Sc4Te3Se in Pm-3m, no. 221 by PET-OMat-S (machine-learned potential) -> cell volume V 195.8 Å³, number of atoms in the cell 8, volume per atom 24.47 Å³
TiPt2 in Immm by DFT-PBEsol -> cell volume V 89.71 Å³, number of formula units Z 2, volume per atom 14.95 Å³
scandium tantalum nickel silicide ScTaNi2Si2 in Pmn2_1, no. 31 by DFT-r2SCAN -> cell volume V (12 atoms) 166.1 Å³
WRu2Al in Fm-3m by DFT-PBEsol -> cell volume V 224.0 Å³, number of formula units Z 4
wurtzite-stannite Cu2HgGeS4 in Pmn2_1, no. 31 by DFT-PBEsol -> cell volume V (16 atoms) 311.2 Å³
Au2Al2Se3Te in C2, no. 5 by DFT-PBEsol -> cell volume V 396.9 Å³, number of formula units Z 2
ZrTi3C2Se2 in P3m1, no. 156 by DFT-PBEsol -> cell volume V (8 atoms) 110.1 Å³, volume per atom 13.77 Å³
BiSb3S2Se2Te2 in Cm, no. 8 by rev-vdW-DF2 -> cell volume V (Z = 2) 571.3 Å³